Ba4AgTe3 (barium silver telluride) (Pmmm)
functional: r2SCAN+rVV10
width of hyperbolic range: 0.01 eV
mean interband ε2 from 800 to 2500 nm: 1.8